Simulation summary

Task: estimate the r2SCAN result for LaMgSn2 in I-42m.
Answer: lanthanum 5d occupation number per atom 2.3, barycentre of the filled part of the La 5d band referenced to the Fermi energy -2.14 eV, lanthanum 4f occupation number per atom 0.2, barycentre of the filled part of the La 4f band referenced to the Fermi energy -1.31 eV, tin 5s occupation number per atom 1.5 and barycentre of the filled part of the Sn 5s band referenced to the Fermi energy -7.17 eV